DFT results

r2SCAN+rVV10 gives In₃SeBr₃ (space group Pmc2₁) a density of 5.03 g/cm³ and a cohesive energy of 2.89 eV/atom.